DFT results

r²SCAN+rVV10 gives Na8Li25F33 (P-1) a conventional cell volume of 614.5 Å³, a number of formula units Z of 1 and a volume per atom of 9.310 Å³.